AlMnBa2N3 [Cmce] / r2SCAN meta-GGA / maximum on-site magnetic moment 2.25 Bohr magnetons / saturation magnetization 0.00 T / E(lowest non-FM order) − E(FM) -123 meV per magnetic atom
Cu2SbNS8 [C2] / r²SCAN+D3(BJ) / atomic volume 23.2 Å3/atom
CsTl3Se2O6 [P-3] / r2SCAN meta-GGA / m* of holes parallel to the (001) plane 1.2 mₑ / c-axis hole mass mh,c 0.57 mₑ
Y2Se2S [Cmcm] / HSE06 + SOC / undoped Seebeck coefficient α at 600 K (scattering rate ∝ DOS) -154 μV/K / undoped Seebeck coefficient α at 900 K (scattering rate ∝ DOS) -184 μV/K